Calculations on orthorhombic MgHg4Se2Te3 (space group #44) with HSE yield a calculated direct gap E_g,dir of 0.280 eV. With r2SCAN+U, we obtain for tetragonal ULi3O4 (space group #139) a density of states effective mass for electrons of 6.5 m_0, an effective density of states in the conduction band at room temperature of 4.2e+20 cm⁻³, an energy separation to the next conduction band of the same spin of 0.00 eV, a density-of-states mass m_d* for holes of 43 m_0, an effective density of states in the valence band at room temperature of 7.2e+21 cm⁻³ and a valence-band separation E_v1 − E_v2 within the VBM spin channel of 0.91 eV.